DFT results

At the r²SCAN+D4 level, scandium oxyiodide (ScOI) (C2/m, monoclinic) shows a smallest separation ΔE_min to the next band for near-edge hole states of 0.01 eV, a lowest hole effective mass in any crystal direction of 0.29 m0, a mh* along the heaviest direction of 39.28 m0, a separation ΔE between the top valence band and the next lower band at the hole band edge of 0.04 eV and an avg. intralayer hole eff. mass of 0.53 m0.